optB88-vdW run on PdPtNi2 (P4/mmm, #123) finished: unit cell volume = 53.18 Å³, number of formula units Z = 1, volume per atom = 13.30 Å³
DFT (r2SCAN) run on Al5N2PAs2 (Imm2, #44) finished: unit-cell volume = 328.5 Å³, number of atoms in the cell = 20
hybrid DFT (HSE06) run on Si2Te3 (P1) finished: conventional cell volume (Z = 4) = 755.4 Å³
DFT (LDA) run on YBr3 (C2/m) finished: cell volume V (16 atoms) = 515.2 Å³
DFT (LDA) run on Al3Ga5P5As3 (P3m1, #156) finished: unit-cell volume = 331.3 Å³, number of formula units Z = 1
r2SCAN+rVV10 run on PbCo2Sc (Fm-3m, #225) finished: cell volume V = 246.5 Å³, number of atoms in the cell = 16
DFT (PBEsol) run on Hf2SiGe (Pmn21) finished: conventional cell volume = 137.8 Å³, number of formula units Z = 2, volume per atom = 17.22 Å³
DFT (r2SCAN) run on Zr2ZnNaF11 (C2/m, #12) finished: unit cell volume = 425.7 Å³, number of atoms in the cell = 30, volume per atom = 14.19 Å³
DFT (PBE) run on Cd3Te2Se (Cm) finished: volume of the conventional unit cell (24 atoms) = 816.5 Å³
DFT (r2SCAN) run on HfGeSi2O8 (Cmm2, #35) finished: volume of the unit cell = 223.7 Å³, number of formula units Z = 2, volume per atom = 9.320 Å³
DFT (PBEsol) run on wurtzite MnSe (remark: not the ground state) finished: cell volume V (4 atoms) = 99.48 Å³, volume per atom = 24.87 Å³
MACE-MPA-0 (machine-learned potential) run on ordered Hf0.5Ti0.5O2 (P-4m2, #115) finished: cell volume (6 atoms) = 64.26 Å³
MS2 run on Ag2PdZr (I4/mmm, #139) finished: unit cell volume = 137.4 Å³, number of formula units Z = 2
DFT (PBEsol) run on RuV3 (Fm-3m, #225) finished: unit cell volume (Z = 4) = 206.0 Å³, volume per atom = 12.87 Å³
DFT (PBEsol) run on LiAgScAlSe4 (C2) finished: unit cell volume = 395.3 Å³, number of atoms in the cell = 16
rev-vdW-DF2 run on Pt5S8Se2 (P-3m1) finished: cell volume = 279.4 Å³, number of atoms in the cell = 15, volume per atom = 18.63 Å³